Computed values

r²SCAN predicts that BiPtO3 (P21/m) has a volume of the conventional unit cell (20 atoms) of 263.4 Å³. WC predicts that YFeGa (P4/nmm) has a volume of the conventional unit cell of 110.6 Å³ and a number of atoms in the cell of 6. BLYP predicts that WRu (Pmma) has a volume of the conventional unit cell (4 atoms) of 62.56 Å³ and a volume per atom of 15.64 Å³. GFN1-xTB (tight binding) predicts that AlGa3N4 (Imm2) (remark: doubtful: it relaxed to a cell whose proportions differ from the given one's by over 8%) has a volume of the conventional unit cell of 211.0 Å³ and a number of formula units Z of 2. GGA-PBEsol gives Mg₃GaN (Pm3̄m) a volume of the conventional unit cell of 77.28 Å³, a number of atoms in the cell of 5 and a volume per atom of 15.46 Å³. GGA-PBEsol predicts that Ba3SiSe3SO (Cm) has a volume of the conventional unit cell of 518.6 Å³, a number of atoms in the cell of 18 and a volume per atom of 28.81 Å³. GGA-PBEsol gives Hf₅Hg₄Al (P4/mmm) a volume of the conventional unit cell (10 atoms) of 197.8 Å³. r²SCAN+D3(BJ) gives Pd₃TeS₃Se₂ (Cm) a volume of the conventional unit cell of 342.6 Å³, a number of formula units Z of 2 and a volume per atom of 19.03 Å³. HSE06+D3 predicts that ammonia gallane (P3̄) has a volume of the conventional unit cell of 199.4 Å³, a number of atoms in the cell of 16 and a volume per atom of 12.46 Å³. rev-vdW-DF2 gives LiTiSCl₃ (P3̄1m) a volume of the conventional unit cell (Z = 6) of 732.2 Å³. r²SCAN gives TiRh₄Zn₂Sn (P4/mmm) a volume of the conventional unit cell (Z = 1) of 115.0 Å³. RPBE predicts that antifluorite magnesium silicide has a volume of the conventional unit cell of 266.8 Å³, a number of atoms in the cell of 12 and a volume per atom of 22.23 Å³. r²SCAN gives LiSiSe₂ (P1̄) a volume of the conventional unit cell (16 atoms) of 378.6 Å³ and a volume per atom of 23.66 Å³. r²SCAN gives VCo10B3 (Fm-3m) a volume of the conventional unit cell (Z = 8) of 1096 Å³. r²SCAN predicts that MnNi₃CuGa (C2) has a volume of the conventional unit cell (Z = 2) of 140.0 Å³. optB86b-vdW predicts that NeTe₂ (Pmmm) has a volume of the conventional unit cell (3 atoms) of 98.22 Å³. vdW-DF2 predicts that HfWCS (P6̄m2) has a volume of the conventional unit cell (Z = 2) of 120.9 Å³ and a volume per atom of 15.12 Å³. r²SCAN predicts that Ag₂Cd₂InGa (Pm) has a volume of the conventional unit cell of 119.8 Å³ and a number of atoms in the cell of 6. PET-OMat-S (machine-learned potential) predicts that MnCoS (F4̄3m) has a volume of the conventional unit cell of 161.8 Å³ and a number of formula units Z of 4. HSE06 gives MgCdSi₂P₄ (I4̄) a volume of the conventional unit cell (16 atoms) of 336.3 Å³ and a volume per atom of 21.02 Å³. GGA-PBEsol gives cubic barium zirconate a volume of the conventional unit cell (Z = 1) of 73.30 Å³. r²SCAN gives Sc₃Ni₂Zn (P4/mmm) a volume of the conventional unit cell (Z = 1) of 98.93 Å³ and a volume per atom of 16.49 Å³. r²SCAN predicts that ZrTi2N3 (P-3m1) has a volume of the conventional unit cell of 62.04 Å³ and a number of formula units Z of 1. SCAN gives FeB-type titanium monoboride a volume of the conventional unit cell of 84.32 Å³, a number of atoms in the cell of 8 and a volume per atom of 10.54 Å³.